CoPtNi₂Ag₄ (I4mm, no. 107)
functional: HISS
remark: another spin order may be lower
total magnetic moment: 4.36 μB/formula unit

Li₄SnTeSe₃ (Aea2, no. 41)
functional: HSEsol
magnetic moment: 0.00 μB/formula unit

BaZnIn₃ (I4mm, no. 107)
functional: r²SCAN
total spin moment: 0.00 μB/formula unit

BaRuPtO₆ (P312, no. 149)
functional: PBEsol
total magnetic moment: 2.00 μB per formula unit

MgAg3Au2 (R32)
functional: r²SCAN
net magnetic moment: 0.00 μB per formula unit

Cs2NbBr6 (Fm-3m)
functional: r2SCAN+rVV10
net moment: 1.00 μB/formula unit

WO2Cl2 (Fmm2)
functional: r²SCAN
magnetic moment: 0.00 μB per formula unit

NpFe2Si2 (I4/mmm)
functional: LDA
magnetic moment: 0.00 μB/formula unit

Sr5PdCd2 (Fmmm)
functional: r²SCAN
magnetic moment: 0.26 μB per formula unit

Tl₂Mn₂ThSe₅ (C2/m, no. 12)
functional: r²SCAN
total magnetic moment: 0.00 μB per formula unit

BiCdSe2I (C2/m)
functional: r2SCAN+rVV10
net magnetic moment: 0.00 μB/formula unit

Hg₂Ir₂O₇ (Fd-3m, no. 227)
functional: r²SCAN
remark: the magnetic order is undecided
total magnetic moment: 1.17 μB/formula unit

NaInS2 (Pmc21)
functional: HSE06+D3
net magnetic moment: 0.00 μB per formula unit

Na2Ra (I4/mmm)
functional: r²SCAN
total spin moment per formula unit: 0.00 μB

ScNiGa (Pnma, no. 62)
functional: r²SCAN
magnetic moment per formula unit: 0.00 μB

LaB3O6 (C2/c)
functional: r²SCAN
magnetic moment per formula unit: 0.00 μB